Simulation summary

crystal; space group; method; result
Y₂PdGe₃; P6/mmm; r2SCAN meta-GGA; "energy above hull 7 meV/atom; cohesive energy 4.88 eV/atom; states at Fermi level 0.33 per eV per atom; unenhanced Sommerfeld coefficient 4.62 mJ/(mol K²); density 6.74 g/cm³"
MgAu₄Bi₅; C2/m; r²SCAN+rVV10; "energy above hull 125 meV/atom; cohesive energy 3.02 eV/atom; states at Fermi level 0.31 per eV per atom; unenhanced Sommerfeld coefficient 7.2 mJ/(mol K²); density 11.67 g/cm³; formation energy with spin-orbit coupling -0.016 eV/atom"
MnPd₂Ag; I4/mmm; r2SCAN meta-GGA; "energy above hull 45 meV/atom; cohesive energy 3.88 eV/atom; states at Fermi level 0.32 per eV per atom; unenhanced Sommerfeld coefficient 3.04 mJ/(mol K²); density 10.05 g/cm³"
tetragonal BaNi₂P₄; -; r2SCAN meta-GGA; "energy above hull 0.0 meV/atom; cohesive energy 4.31 eV/atom; states at Fermi level 0.37 per eV per atom; unenhanced Sommerfeld coefficient 6.09 mJ/(mol K²); density 5.12 g/cm³"
CaYPtSi₃; Imm2; r2SCAN meta-GGA; "energy above hull 80 meV/atom; cohesive energy 5.20 eV/atom; states at Fermi level 0.50 per eV per atom; unenhanced Sommerfeld coefficient 7.02 mJ/(mol K²); density 5.74 g/cm³; formation energy with spin-orbit coupling -0.882 eV/atom"
V2AuN; R-3m; r2SCAN meta-GGA; "energy above hull 72 meV/atom; cohesive energy 5.14 eV/atom; states at Fermi level 0.42 per eV per atom; unenhanced Sommerfeld coefficient 3.96 mJ/(mol K²); density 10.52 g/cm³; formation energy with spin-orbit coupling -0.762 eV/atom"
Ca2Rh3IrAs4; P-4m2; r2SCAN meta-GGA; "energy above hull 62 meV/atom; cohesive energy 4.70 eV/atom; states at Fermi level 0.43 per eV per atom; unenhanced Sommerfeld coefficient 10.0 mJ/(mol K²); density 8.19 g/cm³; formation energy with spin-orbit coupling -0.786 eV/atom"
RuGa₆; Cmcm; r2SCAN meta-GGA; "energy above hull 119 meV/atom; cohesive energy 3.44 eV/atom; states at Fermi level 0.21 per eV per atom; unenhanced Sommerfeld coefficient 3.43 mJ/(mol K²); density 7.66 g/cm³"